- LuTaCN (P4/nmm): a sum over the Fermi surface (r2SCAN on LDA's structure, without spin-orbit coupling) ρ_0λ along the worst transport axis 57.0 10⁻¹⁶ Ω m², transport spin polarization (negative if minority spins dominate) 0.0 %